Compound, Symmetry, System, Theory, Result
ordered La3Ga0.75Al0.25, P4/mmm, -, r2SCAN+SOC, mean density of states in a window of roughly ±0.4 eV centred on E_F 1.111 states/eV per atom
Mn4AuSiC2, P-6m2, "neutral antisite Si on the Au sublattice, 32-atom cell", r2SCAN, mean density of states in a window of roughly ±0.4 eV centred on E_F 0.488 states/eV per atom; spin polarization ratio near the Fermi energy -35.39 %; total magnetization of the cell 39.59 μB; highest spin magnetic moment among all atomic sites 2.680 μB
Co5Si3, P63/mcm, "neutral Si vacancy, 32-atom cell", r2SCAN, mean density of states in a window of roughly ±0.4 eV centred on E_F 0.557 states/eV per atom; spin polarization ratio near the Fermi energy -47.23 %; total magnetization of the cell 22.3 μB; highest spin magnetic moment among all atomic sites 1.708 μB
ScNb2B6, P-31m, "neutral Sc vacancy, 54-atom cell", r2SCAN, mean density of states in a window of roughly ±0.4 eV centred on E_F 0.185 states/eV per atom